[DD-RSH-CAM] orthorhombic Cl (space group Cmce, orthorhombic): calculated band gap = 5.3 eV
[r2SCAN meta-GGA] rhombohedral MgPbMn2Te4 (space group R3m, rhombohedral) (remark: not the ground state): heat of formation = -0.6 eV per atom
[r2SCAN meta-GGA] rhombohedral Hf4C3P (space group R-3m, rhombohedral): heat of formation = -1.2 eV per atom
[r2SCAN meta-GGA] monoclinic LuGaO (space group C2/c, monoclinic): V/N = 16 Å³ per atom
[r2SCAN meta-GGA] ZrRh4Zn2In (space group P4/mmm): principal component of the electric field gradient at the indium site = 0.39 ×10²¹ V/m², In quadrupolar asymmetry parameter η_Q = 0.00, In quadrupolar coupling constant C_Q (absolute value) = 7.26 MHz, frequency of the uppermost In NQR line = 1.21 MHz
[r2SCAN with HSE06 band edges] tetragonal CuGa2AsSe2 (space group I-4m2, tetragonal), As-on-Se antisite (remark: further charges may be stable): number of unpaired spins in charge state 0 = 1, number of unpaired spins in charge state -1 = 0.00
[r2SCAN with HSE06 band edges] scheelite-type CaMoO4 (space group I41/a, tetragonal), substitutional N impurity at the O site, in the growth that favours it most (remark: further charges may be stable): midgap formation energy = 2.52 eV
[r2SCAN meta-GGA] Mg12InSn3 (space group P4/mmm): orbital-resolved DOS at E_F for In 5s (eV⁻¹ per In atom) = 0.061, orbital-resolved DOS at E_F for In 5p (eV⁻¹ per In atom) = 0.75, orbital-resolved DOS at E_F for Sn 5s (eV⁻¹ per Sn atom) = 0.035, orbital-resolved DOS at E_F for Sn 5p (eV⁻¹ per Sn atom) = 0.49
[HSE06 hybrid DFT] orthorhombic Ga2SiO5 (space group Cmcm, orthorhombic): calculated minimum vertical band gap = 5.508 eV, median optical excitation energy = 13.40 eV
[r2SCAN meta-GGA] orthorhombic CaNi4Ga (space group Cmmm, orthorhombic): incompressibility = 135 GPa
[r2SCAN meta-GGA] orthorhombic TiMo5 (space group Cmmm, orthorhombic): incompressibility = 245 GPa
[SevenNet-0 (machine-learned potential)] PbCdSnS3 (space group P3m1), +1.5% biaxial strain in the (0001) plane: lowest optical phonon frequency at Γ (imaginary shown as negative) = -39.91 1/cm
[r2SCAN meta-GGA] SrNi3Ge2 (space group P63/mmc), (10-11) surface, ending in half a plane of Ni over Ge: isotropic part of the surface stress tensor (positive for tension) = 1.1 N/m
[r2SCAN meta-GGA] Li8Ag31AuF40 (space group P1): magnetization M = 0.0 Bohr magnetons per atom
[r2SCAN+U+rVV10] monoclinic CsMgMnCl6 (space group C2, monoclinic): shortest Mn–Cl bond length = 2.31 Å, shortest Mg–Cl bond length = 2.41 Å, shortest Cs–Cl bond length = 3.41 Å
[r2SCAN+U] tetragonal SrNiCmO4 (space group I4mm, tetragonal): heat of formation = -2.6 eV per atom
[r2SCAN+rVV10] LiPb(11-20)/K2PtS2(011) stack (remark: this method failed a lab check: work of separation): interfacial work of separation = 0.48 J/m²
[r2SCAN meta-GGA] PdAl2 (space group Fm-3m), (110) surface: work function φ = 4.5 eV
[DFT (PBEsol)] tetragonal Sc3CoAg2 (space group P4/mmm, tetragonal), +2.25% biaxial strain in the (001) plane, other dimensions held: mean nearest-neighbour distance = 2.852 Å, shortest Co nearest-neighbour distance = 2.747 Å, longest Co bond length in the first coordination shell = 2.747 Å
[WC] orthorhombic ZnGaPO (space group Pmc21, orthorhombic): DOS within ~0.4 eV of E_F = 0.130 states/eV per atom
[N12-SX] cubic Cs2LuAgF6 (space group Fm-3m, cubic), (110)-oriented surface, 12.9 Å film: calculated minimum vertical band gap = 3.975 eV
[r2SCAN meta-GGA] orthorhombic LaIr5Si2 (space group Immm, orthorhombic): ε_2 at 0.5 eV excluding the intraband (Drude) term = 60, ε_2 at 0.75 eV excluding the intraband (Drude) term = 45, ε_2 at 1 eV excluding the intraband (Drude) term = 33, ε_2 at 1.25 eV excluding the intraband (Drude) term = 31, ε_2 at 1.5 eV excluding the intraband (Drude) term = 31, ε_2 at 2 eV excluding the intraband (Drude) term = 20
[DFT (PBEsol)] trigonal CoAuCuBi3 (space group P-3m1, trigonal), -2.4% biaxial strain in the (11-20) plane: DOS within ~0.4 eV of E_F = 0.649 states/eV per atom, strain energy = 9.443 meV/atom, mean in-plane stress (negative in compression) = -3.054 GPa
[r2SCAN+U] triclinic Mn12O7F17 (space group P1, triclinic): electron density-of-states effective mass = 8.4 mₑ, 300 K effective density of conduction-band states N_C = 6.1e+20 cm^-3, CB1–CB2 separation within the CBM spin channel = 0.15 eV, effective mass of holes = 8.9 mₑ, m*_DOS,h = 8.3 mₑ, effective density of states at the valence band edge at 300 K = 6e+20 cm^-3